Computed values

According to PET-MAD-S 1.6 (machine-learned potential), Ba2YAg5S6 in C2/m has a unit cell volume (28 atoms) of 653.9 Å³ and a volume per atom of 23.35 Å³.